At the r²SCAN+rVV10 level, TaNb2Se4S2 (Cm) shows an average Ta Bader charge of 1.89 e, an average Nb Bader charge of 1.51 e, an average Se Bader charge of -0.75 e and an average S Bader charge of -0.96 e.

According to r²SCAN, Pd8In2S (Immm) has an average Pd Bader charge of -0.16 e, an average In Bader charge of 0.83 e and an average S Bader charge of -0.36 e.

According to r²SCAN, HfZr2InN (P4/mmm) has an average Hf Bader charge of 1.06 e, an average Zr Bader charge of 1.19 e, an average In Bader charge of -1.37 e and an average N Bader charge of -2.06 e.

According to r²SCAN+U, KLiNp2Br8 (P-1) has an average K Bader charge of 0.85 e, an average Li Bader charge of 0.92 e, an average Np Bader charge of 2.01 e and an average Br Bader charge of -0.72 e.

At the r²SCAN level, Y6ZnS5 (C2/m) shows an average Y Bader charge of 1.72 e, an average Zn Bader charge of -2.10 e and an average S Bader charge of -1.65 e.

According to r²SCAN+U, BaMn2Si2O7 (C2/c) has an average Ba Bader charge of 1.69 e, an average Mn Bader charge of 1.52 e, an average Si Bader charge of 3.30 e and an average O Bader charge of -1.62 e.

At the r²SCAN+rVV10 level, cubic K2TeBr6 (Fm-3m) shows an average K Bader charge of 0.89 e, an average Te Bader charge of 1.43 e and an average Br Bader charge of -0.54 e.

At the r²SCAN level, Pd2In2O7 pyrochlore shows an average Pd Bader charge of 1.54 e, an average In Bader charge of 1.99 e and an average O Bader charge of -1.01 e.

At the r²SCAN+rVV10 level, platinum(II) sulfate (Cc) shows an average Pt Bader charge of 1.07 e, an average S Bader charge of 4.05 e and an average O Bader charge of -1.28 e.

At the r²SCAN level, PdCrS2 (P63/mmc) shows an average Pd Bader charge of 0.16 e, an average Cr Bader charge of 1.28 e and an average S Bader charge of -0.72 e.

At the r²SCAN level, Nb4AuB2S (P-6m2) shows an average Nb Bader charge of 1.38 e, an average Au Bader charge of -1.03 e, an average B Bader charge of -1.63 e and an average S Bader charge of -1.24 e.

According to r²SCAN, LaMgAl (P63mc) has an average La Bader charge of 1.17 e, an average Mg Bader charge of 1.21 e and an average Al Bader charge of -2.38 e.

According to r²SCAN, AgScHfS4 (Imma) has an average Ag Bader charge of 0.50 e, an average Sc Bader charge of 1.88 e, an average Hf Bader charge of 2.27 e and an average S Bader charge of -1.16 e.

At the r²SCAN level, BaSnB12 (Fm-3m) shows an average Ba Bader charge of 1.44 e, an average Sn Bader charge of 1.22 e and an average B Bader charge of -0.22 e.

At the r²SCAN level, HfTaFe2 (Fm-3m) shows an average Hf Bader charge of 1.36 e, an average Ta Bader charge of 0.64 e and an average Fe Bader charge of -1.00 e.

At the r²SCAN level, Mn3Ge (Pmmn) shows an average Mn Bader charge of 0.28 e and an average Ge Bader charge of -0.85 e.

At the r²SCAN+rVV10 level, HgAs2S4 (C2/m) shows an average Hg Bader charge of 0.57 e, an average As Bader charge of 0.92 e and an average S Bader charge of -0.60 e.

At the r²SCAN level, LaMg6Ag4 (P-6m2) shows an average La Bader charge of 1.40 e, an average Mg Bader charge of 1.39 e and an average Ag Bader charge of -2.43 e.

At the r²SCAN+rVV10 level, Gd2H2Br3Cl (P3m1) shows an average Gd Bader charge of 1.93 e, an average H Bader charge of -0.60 e, an average Br Bader charge of -0.65 e and an average Cl Bader charge of -0.71 e.

At the r²SCAN+U level, Ba5Cr3O13 (P21) shows an average Ba Bader charge of 1.62 e, an average Cr Bader charge of 2.10 e and an average O Bader charge of -1.11 e.

According to r²SCAN+rVV10, LuOBr (P4/nmm) has an average Lu Bader charge of 2.16 e, an average O Bader charge of -1.40 e and an average Br Bader charge of -0.76 e.

According to r²SCAN, HgAl2Se4 (Fd-3m) has an average Hg Bader charge of 0.44 e, an average Al Bader charge of 2.22 e and an average Se Bader charge of -1.22 e.

According to r²SCAN, Ti2PtC (R-3m) has an average Ti Bader charge of 1.60 e, an average Pt Bader charge of -1.22 e and an average C Bader charge of -1.98 e.

According to r²SCAN, Ag3Cr3TiS8 (Cm) has an average Ag Bader charge of 0.46 e, an average Cr Bader charge of 1.41 e, an average Ti Bader charge of 1.85 e and an average S Bader charge of -0.93 e.

According to r²SCAN, U4Tc7Si6 (Im-3m) has an average U Bader charge of 1.35 e, an average Tc Bader charge of -0.40 e and an average Si Bader charge of -0.43 e.

According to r²SCAN, Eu2PtSi3 (P6/mmm) has an average Eu Bader charge of 1.40 e, an average Pt Bader charge of -1.70 e and an average Si Bader charge of -0.37 e.

At the r²SCAN+rVV10 level, BaSr3Pd (Pc) shows an average Ba Bader charge of 0.52 e, an average Sr Bader charge of 0.58 e and an average Pd Bader charge of -2.25 e.

According to r²SCAN, Pd4Pt2Au3 (C2/m) has an average Pd Bader charge of 0.09 e, an average Pt Bader charge of -0.10 e and an average Au Bader charge of -0.06 e.

At the r²SCAN+rVV10 level, Ba4RhI3 (P2/c) shows an average Ba Bader charge of 1.17 e, an average Rh Bader charge of -2.08 e and an average I Bader charge of -0.87 e.

At the r²SCAN+U level, Tl2Nb6VCl18 (R-3) shows an average Tl Bader charge of 0.81 e, an average Nb Bader charge of 1.39 e, an average V Bader charge of 1.48 e and an average Cl Bader charge of -0.64 e.

At the r²SCAN level, Nd3Tl (Pm-3m) shows an average Nd Bader charge of 0.63 e and an average Tl Bader charge of -1.90 e.

At the r²SCAN level, Ti5Ge3 (P63/mcm) shows an average Ti Bader charge of 1.11 e and an average Ge Bader charge of -1.85 e.